Simulation summary

When ordered AlAs0.5P0.5 (R3m) is calculated with GFN1-xTB (tight binding), the cell volume (hexagonal axes, 12 atoms) is 257.2 Å³.
When Rh3Te4 (P6_3/mmc) is calculated with vdW-DF-cx, the unit-cell volume (Z = 2) is 302.5 Å³ and the volume per atom is 21.61 Å³.
When Ta3Cr2Ru (P4/mmm) is calculated with r²SCAN, the cell volume (6 atoms) is 90.18 Å³ and the volume per atom is 15.03 Å³.
When ZrO2 (zirconia) (P4/nbm) is calculated with MACE-MPA-0 (machine-learned potential), the volume of the conventional unit cell (12 atoms) is 139.4 Å³.
When InI (indium(I) iodide) (Cmcm) is calculated with PBEsol, the conventional cell volume (Z = 4) is 277.2 Å³ and the volume per atom is 34.66 Å³.
When Rb2KRhF6 (Fm-3m) is calculated with MACE-MPA-0 (machine-learned potential), the unit-cell volume (40 atoms) is 744.7 Å³ and the volume per atom is 18.62 Å³.
When Mg2ZnO3 (Immm) is calculated with r2SCAN+rVV10, the volume of the unit cell is 112.4 Å³, the number of formula units Z is 2 and the volume per atom is 9.370 Å³.
We ran RPBE on Ta2WGe6 (C222) and found that its volume of the conventional unit cell (18 atoms) is 299.3 Å³ and its volume per atom is 16.63 Å³.
When Nb4W2CoCu (R-3m) is calculated with PBEsol, the cell volume V (hexagonal axes) is 373.7 Å³ and the number of atoms in the cell is 24.
When Li2HgO2 (I4/mmm) is calculated with r²SCAN, the cell volume is 139.7 Å³ and the number of atoms in the cell is 10.
We ran MACE-MPA-0 (machine-learned potential) on stishovite (silica) (P4_2/mnm) and found that its cell volume (Z = 2) is 48.73 Å³ and its volume per atom is 8.122 Å³.
We ran r2SCAN-L on ordered Sn0.5Si0.5O2 (Cmmm) and found that its cell volume V (12 atoms) is 119.4 Å³.
When Hg3MgS4 (Amm2) is calculated with BEEF-vdW, the conventional cell volume is 425.1 Å³, the number of formula units Z is 2 and the volume per atom is 26.57 Å³.
We ran PBEsol on Zr2InN (R-3m) and found that its unit cell volume (hexagonal axes, Z = 3) is 204.5 Å³.
When CdGa4Sb4Te (R3m) is calculated with SOGGA, the unit cell volume (hexagonal axes) is 876.8 Å³, the number of atoms in the cell is 30 and the volume per atom is 29.23 Å³.
When Rb2Cu2STe (Amm2) is calculated with PBEsol, the volume of the conventional unit cell (12 atoms) is 401.1 Å³.
We ran LDA on Pd2AgSn (Fm-3m) and found that its cell volume is 256.0 Å³ and its number of atoms in the cell is 16.
When Pt2NiPd2 (Cm) is calculated with EAM (force field), the volume of the unit cell (10 atoms) is 140.0 Å³ and the volume per atom is 14.00 Å³.
We ran r²SCAN on CsZnInCl6 (P312) and found that its cell volume is 285.7 Å³ and its number of atoms in the cell is 9.
We ran PBEsol on Ga4As3 (R-3m) and found that its cell volume V (hexagonal axes, Z = 3) is 396.5 Å³ and its volume per atom is 18.88 Å³.
When Ge5SSeTe3 (Cm) is calculated with PET-MAD-S 1.6 (machine-learned potential), the volume of the conventional unit cell (20 atoms) is 517.0 Å³ and the volume per atom is 25.85 Å³.
When C26H32N8O6S2 (P-1) is calculated with r2SCAN+rVV10, the volume of the unit cell is 733.3 Å³, the number of formula units Z is 1 and the volume per atom is 9.910 Å³.
When KInSe2 (I-42d) is calculated with MACE-MPA-0 (machine-learned potential), the cell volume (16 atoms) is 548.7 Å³.
When Pt3NiSi4 (Pm) is calculated with revPBE, the unit cell volume is 118.7 Å³ and the number of atoms in the cell is 8.